[r²SCAN] ScHfNO2 (I212121, no. 24): unit cell volume (20 atoms) = 243.8 Å³
[GGA-PBE] SbGaAs2 (P-4m2): unit cell volume (Z = 1) = 116.0 Å³
[MACE-MPA-0 (machine-learned potential)] antifluorite sodium oxide: unit cell volume = 174.7 Å³, number of atoms in the cell = 12, volume per atom = 14.56 Å³
[r²SCAN] anti-ThCr2Si2-type Gd2BiO2: unit cell volume (Z = 2) = 208.4 Å³
[GGA-PBEsol] Ag2InAsSe4 (Aem2, no. 39): unit cell volume (Z = 4) = 849.3 Å³
[HSE] Hf4CuGa (I422, no. 97): unit cell volume (Z = 2) = 231.3 Å³
[GGA-PBEsol] MgAl2Ga (I-4m2, no. 119): unit cell volume = 139.5 Å³, number of formula units Z = 2, volume per atom = 17.43 Å³
[revTPSS] Ir14Zn14B (P3, no. 143): unit cell volume = 390.9 Å³, number of formula units Z = 1
[PET-OMAD-S+D3(BJ) (machine-learned potential)] BeCu2GeS4 (I-4, no. 82): unit cell volume = 260.4 Å³, number of atoms in the cell = 16
[r²SCAN] TaNbMo2Al12 (Pmmm, no. 47): unit cell volume = 244.3 Å³, number of formula units Z = 1
[MACE-MPA-0 (machine-learned potential)] SrZnSSe (R3m, no. 160): unit cell volume (hexagonal axes) = 280.8 Å³, number of formula units Z = 3
[r²SCAN] RbBaCoH6 (F-43m, no. 216): unit cell volume (36 atoms) = 504.7 Å³